Simulation summary

r2SCAN meta-GGA gives KAu3GeS4 [C2/c] an energy of formation of -0.5 eV/atom. r2SCANh predicts that ZnAl2GeN4 [Pmn21] has an energy of formation of -1.0 eV/atom.